monoclinic YBS$_{3}$ [P2$_{1}$/c] was studied in DFT-r2SCAN, where its distance to the convex hull equals 28 meV per atom, its cohesive energy E$_{c}$ equals 5.26 eV atom⁻¹ and its density ρ equals 3.36 g/cm3.